Calculated properties

* VMgSiO₅ (P1, No. 1): r²SCAN+U C45 5.8 GPa, C46 -0.8 GPa, C56 22.2 GPa
* VNaCs₂O₄ (P2₁/m, No. 11): r²SCAN C46 -2.4 GPa
* TiNdO₃ (Pnma, No. 62): r²SCAN+U C44 74.2 GPa, C55 75.1 GPa, C66 87.1 GPa
* AgPt₂La₅ (I4/mcm, No. 140): r²SCAN C11 59.2 GPa, C12 50.7 GPa, C13 36.7 GPa, C33 50.1 GPa, C44 8.2 GPa, C66 8.2 GPa